First-principles data

DFT-HSE06 run on Au5Cu3 (P4/mmm) finished: conventional cell volume (8 atoms) = 124.0 Å³, volume per atom = 15.50 Å³
DFT-r2SCAN run on MgTi2In2 (P4/mbm) finished: conventional cell volume = 208.1 Å³, number of formula units Z = 2
DFT-r2SCAN run on Na2LiNb3O9 (P3c1) finished: conventional cell volume = 348.9 Å³, number of formula units Z = 2
r²SCAN+rVV10 run on LiCaN (P42/mmc) finished: conventional cell volume (6 atoms) = 91.99 Å³, volume per atom = 15.33 Å³
DFT-r2SCAN run on TaW (Fd-3m) finished: conventional cell volume (Z = 8) = 268.2 Å³
DFT-PBE run on Be3Al2Si6O18 (P6/mcc) finished: conventional cell volume (58 atoms) = 695.4 Å³
DFT-PBEsol run on LiAgF2 (R-3m) finished: conventional cell volume (hexagonal axes) = 140.6 Å³, number of formula units Z = 3
r²SCAN+U run on ZnNi2O4 (I41/amd) finished: conventional cell volume = 276.1 Å³, number of atoms in the cell = 28
r²SCAN+U run on RaCeMn2O5 (P4/mmm) finished: conventional cell volume = 126.0 Å³, number of formula units Z = 1
DFT-r2SCAN run on Mo5Re3 (Im-3m) finished: conventional cell volume (16 atoms) = 245.0 Å³, volume per atom = 15.31 Å³
HSEsol run on BaAg2SnSe4 (I222) finished: conventional cell volume (Z = 2) = 439.7 Å³, volume per atom = 27.48 Å³
r²SCAN+D3(BJ) run on Zr2TiSe6 (P-31m) finished: conventional cell volume (9 atoms) = 219.1 Å³
DFT-PBE run on Ga2AlNAs2 (Imm2) finished: conventional cell volume = 226.4 Å³, number of atoms in the cell = 12
DFT-r2SCAN run on PbHfSiO5 (C2/c) finished: conventional cell volume (Z = 4) = 434.0 Å³, volume per atom = 13.56 Å³
DFT-HSE06 run on ScPt2Zn3 (Cmmm) finished: conventional cell volume (12 atoms) = 196.2 Å³
DFT-r2SCAN run on Ca5B3O9F (Cm) finished: conventional cell volume = 452.3 Å³, number of formula units Z = 2
DFT-PBEsol run on In2GaP3 (Cm) finished: conventional cell volume (24 atoms) = 564.6 Å³, volume per atom = 23.53 Å³
DFT-r2SCAN run on LiLaNiSn (F-43m) finished: conventional cell volume (16 atoms) = 311.5 Å³, volume per atom = 19.47 Å³
MACE-MPA-0 (machine-learned potential) run on Al3NP2 (P3m1) finished: conventional cell volume (Z = 1) = 103.0 Å³
rev-vdW-DF2 run on AuAg (P-6m2) finished: conventional cell volume (Z = 1) = 43.27 Å³
DFT-HSE06 run on NbGe2 (Pnma) finished: conventional cell volume (Z = 4) = 201.8 Å³, volume per atom = 16.82 Å³
SevenNet-0 (machine-learned potential) run on Pt2Ni3Si2 (C2/m) finished: conventional cell volume = 177.2 Å³, number of atoms in the cell = 14
PET-OMat-S (machine-learned potential) run on tetragonal WO3 (P4/ncc) (remark: doubtful) finished: conventional cell volume (Z = 4) = 229.6 Å³
rigid-ion Morse (force field) run on Sc2Ti2O7 (Fd-3m) finished: conventional cell volume (88 atoms) = 975.9 Å³, volume per atom = 11.09 Å³